First-principles data

* intermetallic CoNi2Li in P4/mmm: PBEsol average DOS within approximately ±0.2 eV of the Fermi level 0.787 states/eV per atom, Fermi velocity averaged over the Fermi surface 3.197 10⁵ m/s, degree of spin polarisation around E_F -56.33 %, arithmetic mean of the Voigt and Reuss shear moduli 64.57 GPa, isotropic Young's modulus in the Voigt–Reuss–Hill (VRH) scheme 162.3 GPa, elastic constant C11 265.2 GPa
* Ca2BeSbBi in Cmc21: PBEsol incompressibility 41 GPa
* intermetallic Hf5CuPb3 in P63/mcm: r2SCAN average Bader charge of Hf 1.18 e, average Bader charge of Cu -1.37 e, average Bader charge of Pb -1.50 e
* Ag2In2GeO6 in C2/m: r2SCAN specific heat capacity at constant volume c_V (T = 298 K) 0.353 kJ/(kg K)